Calculated properties

Crystal & Space group & Theory & Result \\
\hline
Ba₄Ge₂Se₄TeS₃ & Pm, No. 6 & PBEsol & unit cell volume 414.2 Å³; number of formula units Z 1 \\
Ti₂CTe₂ & I4/mmm, No. 139 & rev-vdW-DF2 & unit cell volume (10 atoms) 223.1 Å³ \\
PtCu₄ & C2/m, No. 12 & LDA & unit cell volume 117.3 Å³; number of atoms in the cell 10 \\
PdNa₂F₆ & P3̄m1, No. 164 & HSE06 & unit cell volume (9 atoms) 114.6 Å³ \\
Sn₂Si₂Ge & R3m, No. 160 & PET-OMat-S (machine-learned potential) & unit cell volume (hexagonal axes) 811.8 Å³; number of formula units Z 6; volume per atom 27.06 Å³ \\
germanium monosulfide & F4̄3m, No. 216 & rev-vdW-DF2 & unit cell volume 222.3 Å³; number of formula units Z 4 \\
AlCu₂Tb & Fm3̄m, No. 225 & r2SCAN & unit cell volume 264.6 Å³; number of atoms in the cell 16; volume per atom 16.54 Å³ \\
PdV₂Ta₆ & Immm, No. 71 & BEEF-vdW & unit cell volume 305.7 Å³; number of formula units Z 2; volume per atom 16.98 Å³ \\